Computed values

## Mg36TcIr17 (P4/mmm, No. 123)
DFT (PBEsol) results
magnetic moment per formula unit: 0.00 μB

## Mn2Pd5Zn (Pbam, No. 55)
r2SCAN meta-GGA results
magnetic moment per formula unit: 8.98 μB

## TiMnFe2Ir2Al2 (I-4)
rMS-RPBEl results
remark: another spin order may be lower
magnetic moment per formula unit: 3.15 μB

## Tl2InBr3 (Amm2)
r²SCAN+rVV10 results
magnetic moment per formula unit: 0.00 μB

## NbTi3CN3 (P3m1, No. 156)
r2SCAN meta-GGA results
remark: doubtful: two programs disagree under PBEsol; another spin order may be lower
magnetic moment per formula unit: 2.35 μB

## Ca3TlN (Pm-3m, No. 221)
r2SCAN meta-GGA results
magnetic moment per formula unit: 0.00 μB

## AcRh3B2 (P6/mmm, No. 191)
r2SCAN meta-GGA results
magnetic moment per formula unit: 0.00 μB

## Ca2AgSi3 (Fmmm)
DFT (PBE) results
magnetic moment per formula unit: 0.00 μB

## CsAu (P63/mmc, No. 194)
r2SCAN meta-GGA results
magnetic moment per formula unit: 0.00 μB

## GdPdBi (P4/nmm, No. 129)
SCAN+rVV10 results
remark: another spin order may be lower
magnetic moment per formula unit: 7.36 μB

## beta-FeMoO4 (C2/m)
r²SCAN+U results
magnetic moment per formula unit: 0.00 μB

## B2 HfRh
r2SCAN meta-GGA results
magnetic moment per formula unit: 0.00 μB